Calculated properties

compound  symmetry  method  remark  total moment μ_tot [μB per formula unit]
rhombohedral TiNbC2  R-3m  DFT (PBEsol)  -  0.00
monoclinic AlWO5  P21  r2SCAN+rVV10  the magnetic order is undecided  0.50
MnHfF6  R-3  r2SCAN+rVV10  doubtful: it relaxed to a cell whose proportions differ from the given one's by over 8%; other calculations of this phase find no net moment  5.00
cubic Mg3NiO4  Pm-3m  DFT-LDA  not the ground state; doubtful  0.02
orthorhombic Li2Tl2SiS4  C222  r2SCAN meta-GGA  -  0.00
orthorhombic Zr2PON  Pmma  r2SCAN+rVV10  -  0.00
orthorhombic Sr(IO3)2  Fdd2  r2SCAN+rVV10  -  0.00
tetragonal VIr3In2  P4/mmm  r2SCAN meta-GGA  -  0.00